Formula & Symmetry & Theory & Result \\
\hline
La2Pt6InB & R-3m & DFT-r2SCAN & number of electrons in occupied 5s states per In atom 1.1; occupied In 5s band centre relative to EF -6.94 eV; number of electrons in occupied 5p states per In atom 2.1; occupied In 5p band centre relative to EF -3.64 eV; number of electrons in occupied 2p states per B atom 2.6; occupied B 2p band centre relative to EF -5.54 eV \\
Cr2SnPoO8 & Cmmm, #65 & r2SCAN+U & magnetization M 0.00 μB/atom \\